BaCN2 [R-3c], holes
functional: HSE06 with spin–orbit coupling
Seebeck coefficient at 900 K and a carrier concentration of 1e+18 cm⁻³: 806 μV/K
Seebeck coefficient at 900 K and a carrier concentration of 1e+19 cm⁻³: 608 μV/K
Seebeck coefficient at 900 K and a carrier concentration of 1e+20 cm⁻³: 409 μV/K
Seebeck coefficient at 900 K and a carrier concentration of 1e+21 cm⁻³: 211 μV/K

monoclinic Zr3PSe3 [P21/m, monoclinic]
functional: r2SCAN
mean Bader charge on zirconium atoms: 1.79 e
mean Bader charge on phosphorus atoms: -1.97 e
mean Bader charge on selenium atoms: -1.14 e

cristobalite-type BPO4 [I-4], interstitial Li, in the growth that favours it most
functional: r²SCAN with HSE06 band edges
remark: further charges may be stable
defect formation energy ΔHD,q (q = +1, EF = EV): -3.94 eV

cubic Dy2O3 [Ia-3, cubic], Li(i) center
functional: HSE06
remark: further charges may be stable
zero-phonon line for hole capture in charge state 0: 5.03 eV
relaxation energy for hole capture in charge state 0: 1.22 eV
mean phonon energy ħω for hole capture at q = 0: 48 meV
S (Huang–Rhys, lower bound) for h⁺ capture at q = 0: 25.6
classical NMP hole-capture barrier (initial charge state 0): 2.98 eV
luminescence band maximum for radiative capture of a hole by the defect with charge 0: 3.81 eV

F-43m ZnTe(110)/Pnma SnSe(100) interface
functional: r²SCAN+rVV10 with HSE06 band edges
barrier height for holes going from ZnTe to SnSe: -0.611 eV
barrier height for electrons going from SnSe to ZnTe: 0.441 eV

orthorhombic Lu2O2Te [Pmmn, orthorhombic]
functional: PBEsol
heat of formation: -2.89 eV/atom

tetragonal InCu2Sc3 [P4/mmm, tetragonal]
functional: r2SCAN
shear elastic modulus: 41.7 GPa
elastic modulus (E): 108 GPa
Poisson ratio: 0.29
calculated density: 5.56 g/cc
incompressibility K: 87.2 GPa
universal elastic anisotropy index: 1.2

Ca3SnTe4 [P4/mmm]
functional: HSE06 with spin–orbit coupling
ratio of a-axis electrical conductivity to relaxation time at 600 K without doping: 0.0036 ×10¹⁸ per Ω m s
ratio of a-axis electrical conductivity to relaxation time at 900 K without doping: 0.094 ×10¹⁸ per Ω m s